Calculated properties

Within DFT-r2SCAN, GeS2Sc3 in P-3m1 is found to have a volume of the unit cell (Z = 1) of 113.7 Å³.

Within MACE-MPA-0 (machine-learned potential), Rh3CoGa4 in P4/mmm is found to have a volume of the unit cell of 108.2 Å³ and a number of formula units Z of 1.

Within DFT-PBEsol, Ge3SrZn6Zr in P-6 is found to have a volume of the unit cell of 193.2 Å³, a number of atoms in the cell of 11 and a volume per atom of 17.57 Å³.

Within BLYP, AuInPt in Imma is found to have a volume of the unit cell of 280.0 Å³, a number of formula units Z of 4 and a volume per atom of 23.33 Å³.

O2Si in Pnma was studied in DFT-PBEsol, where its volume of the unit cell (Z = 4) equals 101.8 Å³ and its volume per atom equals 8.480 Å³.

Within optB88-vdW, AgAuBr3Cl3Cs2 in Fmm2 is found to have a volume of the unit cell (40 atoms) of 1218 Å³ and a volume per atom of 30.46 Å³.

Within DFT-r2SCAN, AuCu3-type In3Y in Pm-3m is found to have a volume of the unit cell (4 atoms) of 98.40 Å³.

Within SevenNet-0 (machine-learned potential), AuCu4NiSn2 in Amm2 is found to have a volume of the unit cell (Z = 2) of 240.4 Å³.

La2MgPb in Fm-3m was studied in PET-MAD-S 1.6 (machine-learned potential), where its volume of the unit cell (16 atoms) equals 509.2 Å³.

Within DFT-PBEsol, Br3Np in P6_3/m is found to have a volume of the unit cell of 228.6 Å³ and a number of atoms in the cell of 8.

C3Ta2Ti2 in R3m was studied in r2SCAN+rVV10, where its volume of the unit cell (hexagonal axes, Z = 3) equals 249.2 Å³ and its volume per atom equals 11.87 Å³.

Within DFT-r2SCAN, Br4CdCu2 in I-4 is found to have a volume of the unit cell of 381.6 Å³ and a number of atoms in the cell of 14.